monoclinic La₅Ta₂O₁₂ [C2/m] by r²SCAN => unit-cell volume 594.3 Å³, number of formula units Z 2
monoclinic C₁₈H₁₀Cl₂As₂O₄ [P2₁/c] by HSE06+D3(BJ) => unit-cell volume (Z = 2) 815.5 Å³
Ca2Ir3Rh [R-3m] by PET-MAD-S 1.6 (machine-learned potential) => unit-cell volume (hexagonal axes, 18 atoms) 318.8 Å³
tetragonal Sc₂Rh₄CdAl [P4/mmm] by MACE-MPA-0 (machine-learned potential) => unit-cell volume (Z = 1) 127.3 Å³, volume per atom 15.91 Å³
rhombohedral Pb₂SeTe [R3̄m] by GGA-PBEsol => unit-cell volume (hexagonal axes, 12 atoms) 367.8 Å³
monoclinic AuB₃As₃ [Pm] by GFN1-xTB (tight binding) => unit-cell volume 129.2 Å³, number of atoms in the cell 7
rhombohedral Cr₂Rh₂C [R3̄m] by MACE-MPA-0 (machine-learned potential) => unit-cell volume (hexagonal axes) 174.3 Å³, number of formula units Z 3
tetragonal Mo₃B₂ [P4/mbm] by r²SCAN => unit-cell volume (Z = 2) 113.7 Å³, volume per atom 11.37 Å³